Computed values

Within hybrid DFT (HSE06), HfO2 (space group P42/nmc) is found to have a BTE-calculated a-axis lattice thermal conductivity κ_L at T = 300 K at the HSE06 level of 4.32 W/(m K), a lattice thermal conductivity along the b axis at 300 K from the Boltzmann transport equation with HSE06 of 4.32 W/(m K), a phonon thermal conductivity along c at 300 K from Boltzmann transport calculations with the HSE06 hybrid functional of 3.76 W/(m K), a phonon mean free path at 50% cumulative lattice thermal conductivity at 300 K (BTE, HSE06) of 1.6 nm, a directionally averaged lattice thermal conductivity κ_L of the isotopically pure crystal at 300 K from the HSE06 phonon BTE of 4.14 W/(m K) and a four-phonon scattering rate normalized to the total rate for heat-carrying phonons at 300 K (BTE at the HSE06 level) of 16.0 %. Experiment gives HfO2 (monoclinic, P21/c) a thermal conductivity of 1.14 W/(m K). Experiment gives HfO2 (phase not stated) a thermal conductivity of 1.73 W/(m K) (ceramic).
TlNdS2 (space group R-3m) was studied in r2SCAN+rVV10, where its formation enthalpy equals -1.68 eV per atom.